Computed values

[vdW-DF-cx] trigonal Ba2AuI2 [P-3m1, trigonal]: volume of the conventional unit cell = 220.7 Å³, number of atoms in the cell = 5
[SevenNet-l3i5 (machine-learned potential)] trigonal Zr4FeAl2O [P-3m1, trigonal]: cell volume V (Z = 1) = 141.5 Å³, volume per atom = 17.68 Å³